First-principles data

[r²SCAN] rhombohedral CaPt4Ga2Al (space group No. 166): unscreened Drude ħω_p = 5.76 eV, minimum unscreened plasma energy over polarizations = 4.45 eV, energy of the lowest-lying plasmon = 12.97 eV, LSPR quality factor −ε′/ε″ (λ = 633 nm) = 0.47, solar absorptance of an opaque sample = 34 %, luminous transmittance of a 10 nm thick film = 29 %
[r²SCAN] TaW14Mo (space group Cmmm): unscreened Drude ħω_p = 6.96 eV, solar absorptance of an opaque sample = 38 %, luminous transmittance of a 10 nm thick film = 18 %, hyperbolic bandwidth = 0.00 eV, avg. Im ε_inter for λ from 800 to 2500 nm = 24
[r²SCAN] orthorhombic SrCu2P4 (space group No. 70): unscreened Drude ħω_p = 1.52 eV, minimum unscreened plasma energy over polarizations = 1.38 eV, energy of the lowest-lying plasmon = 16.49 eV, solar absorptance of an opaque sample = 62 %, luminous transmittance of a 10 nm thick film = 31 %, hyperbolic bandwidth = 0.00 eV
[r²SCAN] trigonal Zr4In2CP (space group No. 164): unscreened Drude ħω_p = 3.00 eV, minimum unscreened plasma energy over polarizations = 2.03 eV, energy of the lowest-lying plasmon = 16.26 eV, solar absorptance of an opaque sample = 47 %, luminous transmittance of a 10 nm thick film = 24 %, hyperbolic bandwidth = 0.00 eV
[r²SCAN] LaAgSi (space group P63mc): unscreened Drude ħω_p = 1.86 eV, minimum unscreened plasma energy over polarizations = 0.94 eV, energy of the lowest-lying plasmon = 12.74 eV, solar absorptance of an opaque sample = 50 %, luminous transmittance of a 10 nm thick film = 34 %, hyperbolic bandwidth = 0.03 eV
[r²SCAN] orthorhombic Ca6Ag5In (space group No. 65): unscreened Drude ħω_p = 4.53 eV, minimum unscreened plasma energy over polarizations = 3.97 eV, energy of the lowest-lying plasmon = 10.21 eV, LSPR quality factor −ε′/ε″ (λ = 633 nm) = 1.1, solar absorptance of an opaque sample = 29 %, luminous transmittance of a 10 nm thick film = 54 %
[r²SCAN] monoclinic La2NiSn3 (space group No. 8): unscreened Drude ħω_p = 1.76 eV, minimum unscreened plasma energy over polarizations = 1.53 eV, energy of the lowest-lying plasmon = 13.00 eV, LSPR quality factor −ε′/ε″ (λ = 633 nm) = 0.02, solar absorptance of an opaque sample = 44 %, luminous transmittance of a 10 nm thick film = 25 %
[r²SCAN] tetragonal LaIr2B2N (space group No. 139): unscreened Drude ħω_p = 3.67 eV, minimum unscreened plasma energy over polarizations = 3.57 eV, energy of the lowest-lying plasmon = 17.98 eV, solar absorptance of an opaque sample = 55 %, luminous transmittance of a 10 nm thick film = 30 %, hyperbolic bandwidth = 0.00 eV
[r²SCAN] monoclinic Ti6C5F (space group No. 12): unscreened Drude ħω_p = 4.00 eV, minimum unscreened plasma energy over polarizations = 3.69 eV, energy of the lowest-lying plasmon = 11.35 eV, solar absorptance of an opaque sample = 54 %, luminous transmittance of a 10 nm thick film = 38 %, hyperbolic bandwidth = 0.00 eV
[r²SCAN] rhombohedral La2Mg15Ag2 (space group No. 166): unscreened Drude ħω_p = 2.98 eV, minimum unscreened plasma energy over polarizations = 2.65 eV, energy of the lowest-lying plasmon = 10.37 eV, LSPR quality factor −ε′/ε″ (λ = 633 nm) = 0.82, solar absorptance of an opaque sample = 30 %, luminous transmittance of a 10 nm thick film = 25 %
[r²SCAN] rhombohedral Ce2Ir3Cu (space group No. 166): unscreened Drude ħω_p = 2.41 eV, energy of the lowest-lying plasmon = 13.27 eV, LSPR quality factor −ε′/ε″ (λ = 633 nm) = 0.04, solar absorptance of an opaque sample = 36 %, luminous transmittance of a 10 nm thick film = 14 %, hyperbolic bandwidth = 0.00 eV
[r²SCAN] orthorhombic Mg3Pd2Al9 (space group No. 71): unscreened Drude ħω_p = 5.38 eV, minimum unscreened plasma energy over polarizations = 4.74 eV, energy of the lowest-lying plasmon = 14.77 eV, LSPR quality factor −ε′/ε″ (λ = 633 nm) = 0.32, solar absorptance of an opaque sample = 30 %, luminous transmittance of a 10 nm thick film = 11 %
[r²SCAN] tetragonal ZrTi2PtN (space group No. 123): unscreened Drude ħω_p = 3.61 eV, energy of the lowest-lying plasmon = 13.49 eV, solar absorptance of an opaque sample = 46 %, luminous transmittance of a 10 nm thick film = 27 %, hyperbolic bandwidth = 0.00 eV, avg. Im ε_inter for λ from 800 to 2500 nm = 31
[r²SCAN] orthorhombic Sr3In8 (space group No. 71): unscreened Drude ħω_p = 3.79 eV, minimum unscreened plasma energy over polarizations = 1.68 eV, energy of the lowest-lying plasmon = 10.62 eV, LSPR quality factor −ε′/ε″ (λ = 633 nm) = 0.13, solar absorptance of an opaque sample = 42 %, luminous transmittance of a 10 nm thick film = 21 %
[r²SCAN] cubic ScZr3N (space group No. 221): unscreened Drude ħω_p = 3.41 eV, energy of the lowest-lying plasmon = 6.83 eV, solar absorptance of an opaque sample = 44 %, luminous transmittance of a 10 nm thick film = 30 %, avg. Im ε_inter for λ from 800 to 2500 nm = 34
[r²SCAN] monoclinic CuAg5Ga4 (space group No. 12): unscreened Drude ħω_p = 5.83 eV, minimum unscreened plasma energy over polarizations = 4.50 eV, energy of the lowest-lying plasmon = 11.25 eV, LSPR quality factor −ε′/ε″ (λ = 633 nm) = 0.95, solar absorptance of an opaque sample = 22 %, luminous transmittance of a 10 nm thick film = 18 %